At the r²SCAN+rVV10 level, the (0 0 1) face of orthorhombic barium copper telluride BaCu2Te2 [Pnma] (outermost layer CuTe, subsurface Cu) shows a surface energy of 0.6 J/m².

At the r²SCAN+U level, the (10-14) face of MnO3Ti-II (remark: may be polar) shows a surface energy of 1.7 J/m².

According to r2SCAN, the (1 1 1) face of orthorhombic intermetallic Ti2Co3Ni3 [Pmmm] has a surface energy of 2.7 J/m².

According to r2SCAN, the (1 1 4) face of tetragonal intermetallic Ti2NbAl [I4/mmm] has a surface energy of 2.2 J/m².

At the r2SCAN level, the (111) surface of TiWFe4BeSi [I41md] (no spin) (remark: may be polar) shows a surface energy of 3.6 J/m².

According to PET-MAD-S 1.6 (machine-learned potential), the (11-20) face of hexagonal intermetallic InSn [P-6m2] (slab thickness = 4.9 Å) (remark: doubtful: the cells may differ in a second way, such as a distortion that only some of them made, so their differences needn't come from the stated change) has a surface energy of 0.4 J/m².

According to r2SCAN, the (3 1 0) face of tetragonal intermetallic Fe9Co4 [I4/m] has a surface energy of 2.8 J/m².

According to r2SCAN, the (0001) surface of MoPt3Ni3 [P63/m] (10.7 Å film) has a surface energy of 1.9 J/m².

At the r2SCAN level, the (021) surface of Ti3Ta2MoB4 [Amm2] shows a surface energy of 3.2 J/m².

According to r2SCAN, the (11-20) face of trigonal barium lanthanum nickel arsenide BaLaNi2As2 [P-3m1] (slab thickness = 4.1 Å) has a surface energy of 1.0 J/m².

According to revTPSS, the (1 1 0) face of rock-salt SeSn (slab thickness = 10.5 Å) has a surface energy of 0.4 J/m².

According to r2SCAN, the (10-10) face of rhombohedral intermetallic Fe7CoRh6 [R-3] has a surface energy of 2.3 J/m².

According to r2SCAN, the (10-10) surface of CrRu3 [P63/mmc] has a surface energy of 2.7 J/m².

At the r2SCAN level, the (1 1 2) face of tetragonal niobium zinc silicide Nb4ZnSi [P4/mcc] shows a surface energy of 2.3 J/m².

According to r2SCAN, the (10-10) surface of MgGeO3 [R3c] has a surface energy of 1.6 J/m².

At the r²SCAN+rVV10 level, the (0001) face of mitrofanovite Pt3Te4 shows a surface energy of 0.3 J/m².

At the r2SCAN level, the (1 0 0) face of tetragonal GeK2MgS4 [I-42m] (slab thickness = 7.6 Å) shows a surface energy of 0.3 J/m².

According to r2SCAN, the (10-11) face of hexagonal intermetallic Y3Pt8Al19 [P63/mmc] has a surface energy of 1.7 J/m².

According to r2SCAN, the (010) surface of RaYInO4 [Pca21] has a surface energy of 0.8 J/m².

According to r2SCAN, the (1 0 0) face of monoclinic CsF4Sb [C2] (slab thickness = 15.1 Å) has a surface energy of 0.1 J/m².

According to r²SCAN+rVV10, the (1 0 0) face of tetragonal Ag3GeTe4 [I-42m] (remark: perhaps lowered by a distortion) has a surface energy of 0.4 J/m².

At the r2SCAN level, the (10-10) face of hexagonal iron cobalt germanide FeCo5Ge3 [P63/mcm] shows a surface energy of 1.3 J/m².

At the r²SCAN+rVV10 level, the (11-20) surface of AcGaN [R-3m] shows a surface energy of 1.1 J/m².

According to r2SCAN, the (10-10) surface of KNaTeO3·3H2O [P31c] (ending in 2 O over H) has a surface energy of 0.3 J/m².